DFT results

PET-OMAD-S (machine-learned potential) predicts that a neutral missing Ag atom (VAg) (site 3 of 3) in Sc₆Ag₅Bi (space group Immm, orthorhombic) (24-atom cell, from the pure elements) has a formation energy of 1.32 eV.
r2SCAN+rVV10 gives amorphous Si62C38 at 2.430 g/cm³ (remark: a learned potential made the glass) a glass-limit thermal conductivity at 300 K from Cahill's formula of 1.3 W m-1 K-1, a κ_min (Cahill-Pohl, high-T limit) of 1.8 W m-1 K-1, a longitudinal sound velocity vl of 8.65 km/s and a vT of 5.50 km/s.
r²SCAN gives Hf₄ZnGeC₂ (space group P6̄m2, hexagonal) a DOS at EF with SOC of 0.37 per eV per atom.
r2SCAN with HSE06 band edges gives a missing Sr atom (VSr) in Sr₂Zn₂As₃ (space group C2/m, monoclinic) (site 4i at 0.23 0 0.84, in the growth that favours it most) (remark: further charges may be stable) a defect formation energy of the -2 charge state for EF at the valence band edge of 1.63 eV.
r²SCAN predicts that Ca₆ZrO₈ (space group Fm3̄m, cubic) (at 300 K) has a 50% quantile of the κL-weighted phonon frequency distribution of 76 cm⁻¹ and a 90% quantile of the κL-weighted phonon frequency distribution of 202 cm⁻¹.
r²SCAN gives CaLaIr₄ (space group F4̄3m, cubic) a DOS at EF with SOC of 0.95 per eV per atom and a cohesive energy Ec including the spin-orbit interaction of 5.91 eV per atom.
r²SCAN gives BaLa2MnS5 (space group I4/mcm) a spacing between the uppermost valence band and the next one of like spin of 0.00 eV.
r2SCAN+rVV10 predicts that SnPbCdO₂Cl₂ (space group Cm, monoclinic) has a me* of 0.48 mₑ.
vdW-DF2 gives Mo₃TiC₂Ge₂ (space group P3m1, trigonal) a formation enthalpy of -0.18 eV per atom.
r²SCAN predicts that SrAcNpN₄ (space group I4mm, tetragonal) has an electron DOS mass mde of 30 mₑ, a conduction band effective density of states Nc at 300 K of 4.1e+21 per cm³, an energy separation to the next conduction band of 0.19 eV, a hole eff. mass of 1.7 mₑ, a mh* (DOS) of 3.2 mₑ and an effective density of states in the valence band at 300 K of 1.4e+20 per cm³.
r2SCAN+rVV10 shifted to the HSE06 gap gives Tl₂BaNbCl₈ (space group P2/m, monoclinic) a 589 nm refractive index along an indicatrix axis inclined at 30° to a of 1.91, a real part of the refractive index for E ∥ b at 589 nm of 2.00 and an index of refraction at 589 nm for light polarized 46° from the c-axis of 2.12.
HSE gives Sr₂AgZn (space group P4/mmm, tetragonal) a DOS within ~0.4 eV of EF of 0.651 states/eV per atom.
r²SCAN gives Ag 3d core electrons in Ag₃TaS₄ (space group P4̄3m, cubic) (reference: silver, in space group 225) a VBM-referenced binding energy (BE) of 367.95 eV, a core-level binding energy shift of -0.35 eV, a core-level binding energy shift due to initial-state effects of -1.20 eV and a screening contribution to the core-level shift of 0.85 eV.
r2SCAN+rVV10 gives SnPO3F (space group P21/c) an electron effective mass along a direction 10° from [100] of 0.54 mₑ, an electron effective mass at 10° from c* of 0.75 mₑ and an effective electron mass in the b direction of 0.77 mₑ.
r²SCAN predicts that In₃Al₂AsSb₄ (space group R3m, rhombohedral) (-0.5% biaxial strain in the (0001) plane) has an E_strained − E_unstrained of 0.532 meV per atom and a mean in-plane normal stress in the tension-positive convention of -0.547 GPa.
r²SCAN gives Sr₂MgIn₃Al₄ (space group P4̄m2, tetragonal) an interband part of Im ε(ω) at a photon energy of 0.5 eV of 35, an interband part of Im ε(ω) at a photon energy of 0.75 eV of 24, an interband part of Im ε(ω) at a photon energy of 1 eV of 15, an interband part of Im ε(ω) at a photon energy of 1.25 eV of 22, an interband part of Im ε(ω) at a photon energy of 1.5 eV of 23 and an interband part of Im ε(ω) at a photon energy of 2 eV of 33.
DD-RSH-CAM gives an interstitial H atom (Hᵢ) in CdBeS₂ (space group Pna2₁, orthorhombic) a trap level Et − Ev (+1/-1) of 2.61 eV and a trap depth Ec − Et (+1/-1) of 1.53 eV.
r2SCAN+rVV10 gives CsOH (space group P2₁/m, monoclinic) an energy separation between the two highest valence bands of 0.00 eV.
vdW-DF-cx predicts that Pt₆HfGe₄ (space group P6̄m2, hexagonal) has a mean atomic volume of 16.3 Å³/atom.
r²SCAN gives the C–F complex (C_O–Fᵢ) in alpha-quartz SiO₂ (remark: C_O–F_i(-3) can rearrange into a lower defect; C_O–F_i(-3) may not be converged; C_O–F_i can rearrange into a lower defect) a metastable trap level Et − Ev (-2/-3) of 4.89 eV.
r2SCAN + spin-orbit coupling gives Cd4SeS3 (space group Pmn21) a SOC-induced split-off energy of the valence band of 0.13 eV, a valence-band spin splitting Δv of 0.00 meV and a SOC-induced conduction-band spin splitting of 0.00 meV.
DD-RSH-CAM with spin-orbit coupling predicts that CuIn₅S₈ (space group F4̄3m, cubic) has a computed DD-RSH-CAM Eg(min. direct) − Eg(fundamental) of 0.08 eV.
r2SCAN+rVV10 predicts that CeScI6 (space group P-31m) has a m(Ce) of 1.03 Bohr magnetons.
r²SCAN predicts that Y₃Ru₂Ge₇ (space group Cmmm, orthorhombic) has a reflectance (λ = 450 nm) of 52 %, a reflectance (λ = 550 nm) of 51 %, a reflectance (λ = 633 nm) of 52 % and a reflectance (λ = 650 nm) of 51 %.